Calculated properties

We ran r2SCAN on hexagonal Mo1 Os4 W3 (P-6m2) and found that its net moment per formula unit is 0.00 μB.

We ran r2SCAN+rVV10 on monoclinic Fe2 Ni1 Se4 (C2/m) (remark: doubtful; other calculations of this phase find no net moment) and found that its total spin moment per formula unit is 4.85 μB.

When tetragonal Br2 Ho1 O2 Sc1 (P4mm) is calculated with r2SCAN+rVV10 (remark: 4f moments left out), the net moment is 0.00 μB/formula unit.

When Fe3CoNi (Fmm2) is calculated with PBE (remark: another spin order may be lower), the net moment is 10.04 μB per formula unit.

We ran r2SCAN+rVV10 on tetragonal Pr4 Te3 Tl1 (I4/mmm) (remark: 4f moments left out) and found that its total magnetic moment is 0.00 μB per formula unit.

When trigonal Ba4 Fe3 Hg1 O32 S8 (P-3) is calculated with r2SCAN+U (remark: the magnetic order is undecided), the magnetic moment is 4.00 μB/formula unit.

We ran r2SCAN on trigonal Rb2 Sb2 Se6 Sn1 (P-3) and found that its total spin moment is 0.00 μB per formula unit.

We ran r2SCAN on monoclinic Mn1 Ni2 Pd6 (C2/m) and found that its magnetic moment is 7.77 μB/formula unit.

When tetragonal Gd1 H4 Mo3 Nb2 (P4/mmm) is calculated with r2SCAN, the total spin moment per formula unit is 7.35 μB.

We ran r2SCAN on orthorhombic B3 Ba2 Ca2 Cl1 O9 Sr1 (C222_1) and found that its total spin moment is 0.00 μB per formula unit.

We ran PBE+U on BaSrFe2O6 (R-3m) and found that its net magnetic moment is 5.0 μB/formula unit.

We ran PBEsol on tetragonal Co4 Cr1 (I4/m) (remark: doubtful) and found that its total magnetic moment per formula unit is 3.44 μB.

We ran optB88-vdW on tetragonal Fe1 La2 O6 Ti1 (P4/mmm) (remark: another spin order may be lower) and found that its total magnetic moment per formula unit is 3.04 μB.

We ran HSE06+D3(BJ) on tetragonal Br1 Ca2 Ni1 O3 (P4/nmm) and found that its magnetic moment per formula unit is 1.00 μB.

We ran HSE06+D3 on orthorhombic Br1 Sc1 Se1 (Cmcm) and found that its total magnetic moment is 0.00 μB per formula unit.

When tetragonal Au3 Mn4 Rh1 (I4/mmm) is calculated with WC (remark: not the ground state), the magnetic moment is 16.49 μB/formula unit.

When rhombohedral As1 Na6 (R-3m) is calculated with PBEsol, the magnetic moment is 0.00 μB/formula unit.

When orthorhombic Au1 O4 Pt1 Rb2 (Amm2) is calculated with r2SCAN, the total spin moment per formula unit is 0.00 μB.

When trigonal Ca2 I1 P2 Sc1 (P-3m1) is calculated with r2SCAN, the magnetic moment is 0.00 μB per formula unit.

We ran r2SCAN on tetragonal TiH2 and found that its net magnetic moment is 0.00 μB per formula unit.

We ran r2SCAN on Fe3MnPtNi7 (Pmmm) (remark: another spin order may be lower) and found that its net moment per formula unit is 18.87 μB.

We ran r2SCAN on tetragonal Ba1 Cu1 O2 (P4/mmm) and found that its total spin moment is 0.00 μB/formula unit.

We ran r2SCAN+rVV10 on tetragonal Al2 Co1 Fe1 Ir2 Mn2 (P-4m2) (remark: another spin order may be lower) and found that its net moment per formula unit is 11.07 μB.

When Zr8C2N3 (C2/m) is calculated with r2SCAN, the net magnetic moment is 0.00 μB per formula unit.